GdFe₄B (P6/mmm, #191) by r2SCAN meta-GGA => site moments (B) -0.19 μB
Co₂Ni₅Rh (Pbam, #55) by r2SCAN meta-GGA => site moments (Co) 2.09 μB, site moments (Rh) 0.86 μB
PdPtAu (P3m1, #156) by r2SCAN meta-GGA => site moments (Pd) 0.23 μB, site moments (Pt) 0.15 μB
MnCrVO₄ (Imma, #74) by r2SCAN+U => site moments (Cr) 2.44 μB, site moments (V) -1.53 μB
C₆H₁₈Mn₂O₁₆ (P1̄, #2) by r2SCAN+U+rVV10 => site moments (Mn) 4.26 μB
V₆MoMn₅ (Immm, #71) by r2SCAN meta-GGA => site moments (Mo) 0.74 μB
RbLiCrTe₃ (P2₁/m, #11) by r2SCAN+rVV10 => site moments (Cr) 3.08 μB
Na₆VF₈ (Fm3̄m, #225) by r2SCAN+U => site moments (V) 2.26 μB
Tl₃Cu₂Br₄Cl₂ (I4/mmm, #139) by r2SCAN+rVV10 => site moments (Cu) 0.09 μB
InMoF₆ (Fm3̄m, #225) by r2SCAN+U => site moments (Mo) 1.77 μB
CaFe3Al9 (C2/m) by r2SCAN meta-GGA => site moments (Ca) -0.04 μB
V2FeB2 (Immm) by r2SCAN meta-GGA => site moments (V) 0.08 μB, site moments (Fe) 1.77 μB
Cs₂Np₂ZrSe₆ (C2/m, #12) by r2SCAN+rVV10 => site moments (Np) 3.67 μB, site moments (Zr) 0.10 μB
Np2ClF6 (Immm) by r2SCAN+U => site moments (Np) 3.03 μB
TlNpSnBr₆ (P3̄1c, #163) by r2SCAN+rVV10 => site moments (Np) 3.76 μB
NiMn5O12 (C2/m) by r2SCAN+U+rVV10 => site moments (Ni) 0.22 μB